| formula | symmetry | case | functional | remark | result |
|---|---|---|---|---|---|
| C$_6$Cl$_2$N$_2$S$_4$ | P2$_1$/c | +2.4% biaxial strain in the (001) plane | HSE06+D3 | - | longest distance from Cl to its first shell of neighbours 1.703 Å |
| Co3MnO8 | R-3m | - | r²SCAN with spin–orbit coupling | - | orbital moments (spins along [0.37 0.74 1], Co) 0.013 μB; orbital moments (spins along [0.37 0.74 1], Mn) -0.016 μB; orbital moments (spins along a, Co) 0.059 μB; orbital moments (spins along a, Mn) -0.014 μB |
| Li2MnCr2Ti2(PO4)6 | P-1 | - | r²SCAN+U | - | site moments (Mn) -4.32 μB; site moments (Cr) 2.39 μB |
| Zn$_3$TeS$_2$ | Cc | - | G0W0 with spin-orbit coupling | - | calculated band gap 2.80 eV |
| Mg6MnO8 | Fm-3m | at 600 K | r²SCAN+U | - | frequency below which heat is carried (50%) 125 cm-1; frequency below which heat is carried (90%) 403 cm-1 |
| NdCuS$_2$ | P2$_1$/c | neodymium self-interstitial | r²SCAN with HSE06 band edges | further charges may be stable | emission width at 300 K (hole capture at charge +2) 0.24 eV |
| ScMgPt$_4$Ga$_2$ | P4/mmm | - | r2SCAN meta-GGA | - | states at the Fermi level 0.28 per eV per atom |
| Ca$_2$CuNiN$_2$ | Pmmm | - | r2SCAN meta-GGA | - | volume 14.9 Å³/atom |
| LuRhPtAu | Pmmm | - | PET-MAD-S 1.6 (machine-learned potential) | - | volume 16.8 Å³/atom |
| Er$_2$O$_2$Se | P$\bar{3}$m1 | holes | r²SCAN with spin–orbit coupling | - | highest power factor over relaxation time (300 K) 5.8 ×10¹⁰ W/(m K² s); highest power factor over relaxation time (600 K) 14 ×10¹⁰ W/(m K² s); highest power factor over relaxation time (900 K) 28 ×10¹⁰ W/(m K² s) |
| V$_4$Si$_2$CN | P$\bar{3}$m1 | - | DFT-LDA | - | calculated band gap 0.00 eV |
| Co$_3$CuSe$_4$S$_4$ | C2/m | - | r2SCAN meta-GGA | - | shortest distance from Cu to its first shell of neighbours 2.260 Å; longest distance from Cu to its first shell of neighbours 2.260 Å |
| Ga2Se5 | C2/m | - | r²SCAN with spin–orbit coupling | - | undoped carriers of each sign (900 K) 1.7e+16 per cm³ |
| Lu$_2$WO$_6$ | P2$_1$2$_1$2$_1$ | temperature: 300 | r2SCAN meta-GGA | - | lattice thermal conductivity along c at 300 K by the Boltzmann equation in r2SCAN 3.13 W/(m K) |
| HfTi4Ni | P4/mmm | - | r2SCAN meta-GGA | - | resistivity times mean free path along worst axis 15.9 ×10⁻¹⁶ Ω m² |
| CsK2RhCl6 | R-3 | at 6 GPa | HSE06+BSE | - | energy of the lowest bright exciton 2.995 eV |
| Ca$_2$Ni$_3$Sn$_5$ | Cmc2$_1$ | - | r2SCAN meta-GGA | - | energy of formation -0.40 eV/atom |
| vertical In2Se3-tet/GeS heterostructure of monolayers | - | - | HSE06 with r²SCAN's spin-orbit shift | - | calculated lower sheet's gap 2.38 eV; calculated upper sheet's gap 1.50 eV |
| amorphous Ti$_{0.8}$Ho$_{0.2}$O$_{1.16}$N$_{0.5}$/4H-SiC | - | - | r²SCAN with hybrid band edges | a learned potential made the glass; 4f levels left out | hole barrier 1.082 eV |
| SrPdSi(100) surface | P2$_1$3 | terminated by Pd over Sr | r2SCAN meta-GGA | - | work function 3.23 eV |
| Ca$_4$Ag$_3$In | Pmm2 | - | r2SCAN meta-GGA | - | permittivity at 633 nm (ε1) -9.7; permittivity at 633 nm (ε2) 9.3 |
| CaTiN2 | Pmmn | (100) surface, 7.2 Å film | DFT-LDA | - | calculated smallest direct gap 1.752 eV |
| Zn$_5$SeS$_4$ | I$\bar{4}$m2 | selenium antisite on the zinc site, site 4e at 0 0 0.2, in the growth that favours it most | r²SCAN with HSE06 band edges | - | formation energy with Fermi level in mid gap 2.06 eV |
| Al in place of Si at the interface of C49-TiSi2(131) on Si(111) | - | 0.65×10¹⁴ per cm² | r2SCAN meta-GGA | an idealized interface; this method failed its lab check | segregation energy (from the interior of Si) -1.26 eV; segregation energy (from the interior of C49-TiSi2) -0.14 eV; shift of the electron barrier (doped less clean) -0.04 eV |
| CuScS$_2$ | P3m1 | zirconium substituting for scandium | r²SCAN with HSE06 band edges | - | zero phonon line (hole capture at charge 0) 1.56 eV; relaxation energy (hole capture at charge 0) 0.19 eV; mean phonon energy (hole capture at charge 0) 34 meV; lower bound on the Huang Rhys factor (hole capture at charge 0) 5.7; classical barrier to nonradiative capture (hole capture at charge 0) 2.39 eV; emission peak if radiative (hole capture at charge 0) 1.36 eV |
| LaAgCdAs$_2$ | P3m1 | - | TASK | - | calculated band gap 1.30 eV |
| FeCo$_7$Ni$_2$ | P$\bar{1}$ | - | r2SCAN meta-GGA | - | magnetisation 1.83 T; spin polarisation at Fermi level -70 % |
| Pb7S2SeTe4 | R3m | - | DFT-LDA | - | energy of formation -0.44 eV/atom |
| Cu$_2$MgSnSe$_4$ | P$\bar{4}$2m | at 300 K | r2SCAN meta-GGA | - | median free path (heat carriers) 120 nm; median speed (heat carriers) 2.0 km/s; median lifetime (heat carriers) 59 ps |
| SrZn2As2 | P-3m1 | - | r2SCAN meta-GGA | - | rms displacement at 298 K (Sr, c) 0.097 Å; rms displacement at 298 K (Sr, perpendicular to c) 0.092 Å; rms displacement at 298 K (Zn, c) 0.108 Å; rms displacement at 298 K (Zn, perpendicular to c) 0.105 Å; rms displacement at 298 K (As, c) 0.088 Å; rms displacement at 298 K (As, perpendicular to c) 0.085 Å |
| RaNbO$_3$ | Pm$\bar{3}$m | - | r2SCAN meta-GGA | - | mean Bader basin volume (Ra) 23.5 Å³; mean Bader basin volume (Nb) 10.2 Å³; mean Bader basin volume (O) 12.5 Å³ |
| Hf$_3$MnAl$_3$Si$_2$ | P$\bar{6}$2m | - | r2SCAN meta-GGA | - | field gradient Vzz (Hf) 8.13 ×10²¹ V/m²; field gradient's asymmetry (Hf) 0.66; quadrupole coupling size (Hf) 662 MHz; highest NQR line (Hf) 135 MHz; field gradient Vzz (Mn) -0.33 ×10²¹ V/m²; field gradient's asymmetry (Mn) 0.92 |